Computed values

We ran SevenNet-0 (machine-learned potential) on Ge₂N₂O (Cmc2₁) and found that its unit cell volume is 286.1 Å³ and its number of atoms in the cell is 20.